ZrNb3Zn8 (space group P3m1) by r²SCAN → net spin moment 0.00 Bohr magnetons per atom
tetragonal CrTiTaO<sub>6</sub> (space group P4<sub>2</sub>nm, #102) by r2SCAN+U → net spin moment 0.00 Bohr magnetons per atom
pyroxene CaMnGe<sub>2</sub>O<sub>6</sub> by r2SCAN+U → net spin moment 0.00 Bohr magnetons per atom
NaYbNiWO6 (space group P21) by r2SCAN+U → net spin moment 0.00 Bohr magnetons per atom
hexagonal Mo<sub>3</sub>TcN<sub>4</sub> (space group P6<sub>3</sub>mc, #186) by r²SCAN → net spin moment 0.00 Bohr magnetons per atom
AgBiMnCl6 (space group P-31c) by r2SCAN+U+rVV10 → net spin moment 0.00 Bohr magnetons per atom
monoclinic InTi<sub>2</sub>I<sub>6</sub> (space group C2, #5) by r2SCAN+U+rVV10 → net spin moment 0.33 Bohr magnetons per atom
BiNiIn2S6 (space group P21/m) by r2SCAN+rVV10 → net spin moment 0.00 Bohr magnetons per atom